Calculated properties

With r2SCAN+rVV10, we obtain for CsMnScTe3 [#63] a cell volume (Z = 4) of 812.9 Å³.

With r²SCAN, we obtain for La3Sc(BO3)4 [#2] a cell volume of 496.0 Å³, a number of formula units Z of 2 and a volume per atom of 12.40 Å³.

With HISS, we obtain for Nb3W2Mo2 [#166] a cell volume (hexagonal axes) of 342.3 Å³ and a number of atoms in the cell of 21.

With r²SCAN, we obtain for Ca4MgTi2N6 [C2/m] a cell volume (Z = 2) of 394.9 Å³.

Calculations on CoPt4 [#87] with rVV10 yield a cell volume of 154.2 Å³, a number of atoms in the cell of 10 and a volume per atom of 15.42 Å³.

With r²SCAN, we obtain for NbAl5 [#182] a cell volume (12 atoms) of 192.3 Å³.

With HSE06, we obtain for MgCu2Te2 [#166] a cell volume (hexagonal axes, 15 atoms) of 334.0 Å³ and a volume per atom of 22.26 Å³.

With vdW-DF-cx, we obtain for MoP [#225] a cell volume of 118.9 Å³, a number of formula units Z of 4 and a volume per atom of 14.86 Å³.

Calculations on Na3Ba3PBi2 [#189] with PBEsol yield a cell volume of 299.9 Å³ and a number of atoms in the cell of 9.

Calculations on In3AlN4 [Pm] with LDA yield a cell volume (8 atoms) of 110.9 Å³.

With r2SCAN+rVV10, we obtain for Tl2AgAsS4 [#121] a cell volume (16 atoms) of 389.8 Å³.

Calculations on TiPtAu7 [Imm2] with r2SCAN+SOC yield a cell volume (Z = 2) of 306.2 Å³.

With HISS, we obtain for Hf2ZrVN4 [P4mm] (remark: not the ground state; doubtful) a cell volume (8 atoms) of 90.12 Å³ and a volume per atom of 11.26 Å³.

With PBEsol, we obtain for Cs4As3Cl3 [#8] a cell volume (20 atoms) of 805.1 Å³.

With PBEsol, we obtain for LiLaRhSi2 [#22] (remark: doubtful: it relaxed to a cell whose proportions differ from the given one's by over 8%) a cell volume of 347.1 Å³ and a number of atoms in the cell of 20.

Calculations on V2PtN [#194] with r²SCAN yield a cell volume of 92.72 Å³, a number of atoms in the cell of 8 and a volume per atom of 11.59 Å³.

Calculations on TiMo [#221] with PBE yield a cell volume of 31.69 Å³ and a number of formula units Z of 1.

Calculations on HfTi2W3N6 [P3m1] with r²SCAN yield a cell volume of 122.7 Å³ and a number of atoms in the cell of 12.

With MACE-MPA-0+D3(BJ) (machine-learned potential), we obtain for Cs2CdSeSO6 [#160] a cell volume (hexagonal axes) of 612.1 Å³, a number of formula units Z of 3 and a volume per atom of 18.55 Å³.

Calculations on ScMn4Al8 [#139] with PBEsol yield a cell volume (26 atoms) of 362.0 Å³ and a volume per atom of 13.92 Å³.

With MACE-MPA-0 (machine-learned potential), we obtain for Ta2Pt2GeSi [#26] a cell volume of 186.1 Å³, a number of formula units Z of 2 and a volume per atom of 15.51 Å³.

With r²SCAN, we obtain for MgAg14In [#38] a cell volume (Z = 2) of 564.8 Å³.

With HSE06, we obtain for CeLuPaO6 [Cmcm] a cell volume (Z = 4) of 456.1 Å³ and a volume per atom of 12.67 Å³.

Calculations on CrAl [#227] with WC yield a cell volume (16 atoms) of 204.5 Å³ and a volume per atom of 12.78 Å³.